chromium silver telluride CrAgTe₄ (P2/m, no. 10) | GGA-PBEsol | density 7.101 g/cm³ | mean distance to the nearest neighbour 2.676 Å | lattice constant a 5.372 Å | lattice constant b 4.037 Å | lattice constant c 7.229 Å | β of the conventional cell 90.79 °
Pb₂GeF₈ (C2/m, no. 12) | r²SCAN (remark: elastically unstable) | density 6.19 g/cm³
non-crystalline Si₀.₈La₀.₀₈Mg₀.₀₆Ti₀.₀₆O₁.₉ | a learned potential | density 2.575 g/cm³ | number density 65.857 atoms/nm³ | mean coordination of the cations 4.248
KHf₂(AsO₄)₃ (R3̄c, no. 167) | r²SCAN | density 4.65 g/cm³ | energy above competing phases -43 meV/atom | cohesive energy 5.44 eV/atom
K3Pt4Pb4 (I-43m) | r²SCAN | density 9.53 g/cm³ | energy above competing phases 39 meV/atom | cohesive energy 3.64 eV/atom | states at Fermi level 0.30 per eV per atom
TiPd2Al3 (P4/mmm) | r²SCAN | density 6.37 g/cm³ | energy above competing phases 30 meV/atom | cohesive energy 4.69 eV/atom | states at Fermi level 0.38 per eV per atom
intermetallic Zr₃Fe₅Co₃Al (R3m, no. 160) | r²SCAN | density 7.47 g/cm³ | energy above competing phases 84 meV/atom | cohesive energy 5.07 eV/atom | states at Fermi level 0.68 per eV per atom
strontium tin selenide SrSn₂Se₅ (Cmcm, no. 63) | r2SCAN+rVV10 | density 5.69 g/cm³ | energy above competing phases 72 meV/atom | cohesive energy 3.66 eV/atom
magnesium titanium vanadium oxide MgTiVO₄ (Cm, no. 8) | r²SCAN (remark: not the ground state) | density 4.275 g/cm³ | mean distance to the nearest neighbour 1.976 Å | lattice constant a 10.65 Å | lattice constant b 2.943 Å | lattice constant c 5.192 Å | β of the conventional cell 116.7 °
FeSc₄Br₄F (P4₂/nnm, no. 134) | r2SCAN+U | density 4.01 g/cm³
amorphous Ge21S56.9Se22.1 | a learned potential | density 2.728 g/cm³ | number density 32.241 atoms/nm³ | mean coordination 2.427
non-crystalline Si₀.₇₅Mg₀.₂₅O₁.₇₅ | r2SCAN+rVV10 (remark: a learned potential made the glass) | density 2.466 g/cm³ | Young's modulus 78.815 GPa | mean coordination of the cations 4.148 | mean bond length 1.734 Å | formation energy -2.953 eV/atom
non-crystalline silicon aluminum oxynitride (Al/(Si+Al) = 0.13, N/(N+O) = 0.33) | a learned potential | density 2.612 g/cm³ | number density 78.335 atoms/nm³ | mean coordination of the cations 4.005
intermetallic V₂WNb₂ (R3̄m, no. 166) | r²SCAN | density 10.03 g/cm³ | mean distance to the nearest neighbour 2.695 Å | lattice constant a 4.432 Å | lattice constant c 13.77 Å | mean distance from the Nb site to its 8 nearest neighbours 2.731 Å
amorphous Nb19Ti12Ta6Te63 oxide | r2SCAN+rVV10 (remark: a learned potential made the glass) | density 5.31 g/cm³
vanadium sulfide V₃S₄ (C2/m, no. 12) | r²SCAN | density 4.01 g/cm³ | energy above competing phases -33 meV/atom | cohesive energy 4.99 eV/atom
sodium ytterbium magnesium sulfide Na₂YbMgS₃ (Pnma, no. 62) | r²SCAN | density 3.77 g/cm³ | energy above competing phases 47 meV/atom | cohesive energy 3.80 eV/atom
gallium molybdenum oxide Ga₂MoO₅ (P1̄, no. 2) | r²SCAN | density 5.98 g/cm³ | cohesive energy 5.18 eV/atom
non-crystalline silicon aluminum oxynitride (Al/(Si+Al) = 0.05, N/(N+O) = 0.52) | r2SCAN+rVV10 (remark: a learned potential made the glass) | density 2.75 g/cm³
Zr3AsTe3 (P21/m) | r²SCAN | density 6.57 g/cm³ | energy above competing phases 22 meV/atom | cohesive energy 4.95 eV/atom | states at Fermi level 0.45 per eV per atom
VO2 (Pbcn) | r²SCAN | density 4.74 g/cm³ | energy above competing phases 9 meV/atom | cohesive energy 6.08 eV/atom | states at Fermi level 0.14 per eV per atom [experiment: VO2 (P21/c): density 4.65 g/cm³; VO2 (P21/c): cohesive energy 5.96 eV per atom (heats of formation)]
amorphous Sn42Ga38Zn20 oxide | r2SCAN+rVV10 (remark: a learned potential made the glass) | density 6.00 g/cm³
Ge2SSe (P4/mmm) | r²SCAN | density 5.087 g/cm³ | mean distance to the nearest neighbour 2.755 Å | lattice constant a 3.896 Å | lattice constant c 5.511 Å | mean distance from the Ge site to its 6 nearest neighbours 2.755 Å
CaAgZnAs2 (P3m1) | r²SCAN | density 5.58 g/cm³ | energy above competing phases 102 meV/atom | cohesive energy 3.01 eV/atom | states at Fermi level 0.36 per eV per atom